DFT results

AuCdAlTe3 (Cm) was studied in PET-MAD-S 1.6 (machine-learned potential), where its unit-cell volume (Z = 2) equals 380.8 Å³ and its volume per atom equals 31.74 Å³. Within PBE, Pt2SiGe (Pmc21) is found to have a unit-cell volume of 129.3 Å³ and a number of formula units Z of 2. Within PBEsol, Ga2AlAs3 (I-4m2) is found to have a unit-cell volume of 273.3 Å³ and a number of atoms in the cell of 12. Sc2Cu2In (P4/mbm) was studied in r2SCAN, where its unit-cell volume (10 atoms) equals 179.0 Å³. Within r2SCAN+rVV10, MgIn2S4 (Imma) is found to have a unit-cell volume of 616.6 Å³ and a number of formula units Z of 4. Within r2SCAN, TaCoRuIr (Pmmm) is found to have a unit-cell volume of 55.68 Å³ and a number of formula units Z of 1. BaLa2PbO6 (R-3) was studied in r2SCAN, where its unit-cell volume (hexagonal axes) equals 538.2 Å³ and its number of formula units Z equals 3. Within HSE06, Mg2Hf5Zr3Zn2 (Imm2) is found to have a unit-cell volume of 517.5 Å³ and a number of formula units Z of 2. Within WC, WMoSi4 (P4/mmm) is found to have a unit-cell volume of 80.75 Å³, a number of atoms in the cell of 6 and a volume per atom of 13.46 Å³. Within optPBE-vdW, RbNaHgF6 (P312) is found to have a unit-cell volume of 178.0 Å³ and a number of atoms in the cell of 9. Ba3V2O8 (R-3m) was studied in PBE, where its unit-cell volume (hexagonal axes, 39 atoms) equals 635.7 Å³ and its volume per atom equals 16.30 Å³. Within HSE06, Sr4Te3 (R-3m) is found to have a unit-cell volume (hexagonal axes) of 865.8 Å³ and a number of atoms in the cell of 21. Sr8Cu16O15S (Fmm2) was studied in HSE06, where its unit-cell volume equals 2442 Å³, its number of atoms in the cell equals 160 and its volume per atom equals 15.26 Å³. Within MACE-MPA-0 (machine-learned potential), NaLa2AgTe4 (P2/m) is found to have a unit-cell volume (Z = 1) of 268.7 Å³. WPt6Ga (P4/mmm) was studied in WC, where its unit-cell volume (Z = 1) equals 120.9 Å³. Within HSE03, ilmenite-type ZnSiO3 (R-3) is found to have a unit-cell volume (hexagonal axes, Z = 6) of 269.6 Å³ and a volume per atom of 8.986 Å³. Within r2SCAN, Ga4O3 (Pca21) is found to have a unit-cell volume (28 atoms) of 419.7 Å³ and a volume per atom of 14.99 Å³. Within r2SCAN+rVV10, Tl4HgTe2Se (Iba2) is found to have a unit-cell volume of 1001 Å³ and a number of formula units Z of 4. Within r2SCAN, Ti2CuAl3 (P63/mmc) is found to have a unit-cell volume (Z = 2) of 181.1 Å³. Al2IrO5 (P-3m1) was studied in r2SCAN, where its unit-cell volume (8 atoms) equals 96.24 Å³. WO3 (P212121) was studied in r2SCAN+D4, where its unit-cell volume (Z = 4) equals 187.5 Å³ and its volume per atom equals 11.72 Å³. Within PBEsol, Ti3Ga2N (P4132) is found to have a unit-cell volume of 312.6 Å³ and a number of atoms in the cell of 24. Ga2Se2Te (I41md) was studied in AM05, where its unit-cell volume (20 atoms) equals 580.7 Å³ and its volume per atom equals 29.04 Å³. TaWMo2Si2Ge6 (Imm2) was studied in r2SCAN, where its unit-cell volume equals 357.8 Å³ and its number of atoms in the cell equals 24.